{"formula": "monoclinic SnIn2Au6", "sg": "C2/m, No. 12", "xc": "r2SCAN", "density of states within about 0.2 eV of the Fermi level [states/eV per atom]": 0.291}
{"formula": "rhombohedral Zr3NO", "sg": "R-3, No. 148", "case": "+1.12% shear deformation between [1-100] and [0001]", "xc": "r2SCAN", "density of states within about 0.2 eV of the Fermi level [states/eV per atom]": 0.459, "energy relative to the unstrained cell [meV/atom]": 0.621, "shear stress [GPa]": 1.224}
{"formula": "trigonal Al2Co2Si", "sg": "P-3m1, No. 164", "xc": "vdW-DF3-opt2", "density of states within about 0.2 eV of the Fermi level [states/eV per atom]": 0.602}
{"formula": "rhombohedral Sn4C3O", "sg": "R-3m, No. 166", "xc": "HSE06", "density of states within about 0.2 eV of the Fermi level [states/eV per atom]": 0.185}
{"formula": "orthorhombic SbSe", "sg": "Imm2, No. 44", "case": "biaxially strained by -3% in the (010) plane", "xc": "LDA", "density of states within about 0.2 eV of the Fermi level [states/eV per atom]": 0.097}
{"formula": "B1 ScP", "xc": "HSE06", "density of states within about 0.2 eV of the Fermi level [states/eV per atom]": 0.079}
{"formula": "trigonal Au2Pt7", "sg": "P-31m, No. 162", "case": "(0001) face, t_film = 6.9 Å", "xc": "r2SCAN", "density of states within about 0.2 eV of the Fermi level [states/eV per atom]": 1.647}
{"formula": "trigonal FeTaTe2", "sg": "P3m1, No. 156", "case": "2D slab, 1L", "xc": "optB86b-vdW", "density of states within about 0.2 eV of the Fermi level [states/eV per atom]": 0.534, "spin polarisation near the Fermi level [%]": -46.45, "largest spin moment on one atom [μB]": 0.897}
{"formula": "rhombohedral AgGePSe", "sg": "R3m, No. 160", "xc": "HSE12s", "density of states within about 0.2 eV of the Fermi level [states/eV per atom]": 0.052}
{"formula": "hexagonal GaNiO3", "sg": "P63/mmc, No. 194", "case": "(11-20) biaxial strain, ε∥ = +1%, ε⊥ = 0", "xc": "LDA", "density of states within about 0.2 eV of the Fermi level [states/eV per atom]": 0.265, "spin polarisation near the Fermi level [%]": 97.80, "largest spin moment on one atom [μB]": 0.731}
{"formula": "orthorhombic Al3NiLuLa2Ge2", "sg": "Amm2, No. 38", "case": "uniaxially strained by +3% along [010]", "xc": "MS-PBEl", "density of states within about 0.2 eV of the Fermi level [states/eV per atom]": 0.490}
{"formula": "trigonal Sn2S2SeTe", "sg": "P3m1, No. 156", "xc": "r2SCAN+rVV10", "density of states within about 0.2 eV of the Fermi level [states/eV per atom]": 0.190}
{"formula": "cubic RhSr2", "sg": "Fm-3m, No. 225", "xc": "rev-vdW-DF2", "remark": "doubtful: the average over energy may be far from the value at the Fermi level itself, and can even change the other way", "density of states within about 0.2 eV of the Fermi level [states/eV per atom]": 0.955}
{"formula": "tetragonal Zn3FeLu4", "sg": "P4/mmm, No. 123", "case": "constrained to the Sc4FeZn3 lattice", "xc": "LDA", "density of states within about 0.2 eV of the Fermi level [states/eV per atom]": 0.783}
{"formula": "rhombohedral SnZnRh4Sc2", "sg": "R-3m, No. 166", "case": "(10-10) face, t_film = 3.8 Å", "xc": "PBEsol", "density of states within about 0.2 eV of the Fermi level [states/eV per atom]": 0.459}
{"formula": "tetragonal BiNbZr2", "sg": "P4/mmm, No. 123", "case": "(110) face, t_film = 15.5 Å", "xc": "AM05", "density of states within about 0.2 eV of the Fermi level [states/eV per atom]": 0.793}